Calculated properties

* Ir3Ge (I4/mcm, no. 140): r2SCAN lowest zone-centre optic mode frequency (negative when imaginary) 67.46 1/cm, mean coefficient of linear thermal expansion at T = 300 K 7.439 ppm/°C, thermodynamic Grüneisen parameter γth at 300 K 2.440, CP(T = 300 K) 98.04 J/(mol K), entropy at 298.15 K 141.92 J/(mol K)
* CuPtPS2 (Cmc21): r2SCAN CV,m at 50 K 22.0 J/(mol K), CV,m at 100 K 54.5 J/(mol K), CV,m at 200 K 93.5 J/(mol K), CV,m at 298 K 108.5 J/(mol K), CV,m at 600 K 120.0 J/(mol K), CV,m at 1000 K 123.0 J/(mol K)
* RbFeSe2 (I-4m2, no. 119): PBEsol+DMFT (remark: not the ground state) electronic specific heat coefficient 23.012 mJ/(mol K²)
* Mo4SiCN2 (Pmm2, no. 25): PBEsol+DMFT electronic specific heat coefficient 9.824 mJ/(mol K²)
* Pd4Se (Fdd2): r2SCAN E_hull 83 meV/atom, E_coh 3.88 eV atom⁻¹, density of states at the Fermi energy 0.50 per eV per atom, γ_band 5.85 mJ/(mol K²), ρ_calc 10.49 g cm⁻³ [measured: Pd4Se (P-421c): density 10.74 g/cm³ (pycnometry)]
* Sr3In2Sn (Cmmm, no. 65): r2SCAN E_hull 96 meV/atom, E_coh 2.83 eV atom⁻¹, density of states at the Fermi energy 0.30 per eV per atom, γ_band 4.26 mJ/(mol K²), ρ_calc 5.08 g cm⁻³, E_form (SOC) -0.595 eV atom⁻¹
* Cu9Ga4 with Al substituted for 2 of the 16 Ga atoms: r2SCAN relative volume of formation -9.21 %, formation energy relative to the pure elements -0.132 eV/atom, formation energy relative to competing phases 0.00032 eV/atom
* TiIn3 (I4/mmm, no. 139): r2SCAN E_hull 91 meV/atom, E_coh 3.10 eV atom⁻¹, density of states at the Fermi energy 0.45 per eV per atom, γ_band 4.20 mJ/(mol K²), ρ_calc 7.75 g cm⁻³